DFT results

monoclinic Ba3Ti2VO9 [C2/m] was studied in r2SCAN+U, where its C44 equals 105 GPa, its C55 equals 102 GPa, its C66 equals 115 GPa, its C15 equals -21.1 GPa, its C25 equals 12.7 GPa and its C35 equals -6.0 GPa.

Within r2SCAN, monoclinic TbCuS2 [P21/c] is found to have a C11 of 124 GPa, a C12 of 60.0 GPa, a C13 of 60.4 GPa, a C22 of 180 GPa, a C23 of 57.7 GPa and a C33 of 141 GPa.

Within r2SCAN, LaAg2In [Fm-3m] is found to have a C11 of 96.8 GPa, a C12 of 59.9 GPa and a C44 of 21.3 GPa.

Within r2SCAN, tetragonal Ca5Ag4Sn [P4/mmm] is found to have a C11 of 55.8 GPa, a C12 of 34.1 GPa, a C13 of 32.0 GPa, a C33 of 59.8 GPa, a C44 of 23.7 GPa and a C66 of 20.7 GPa.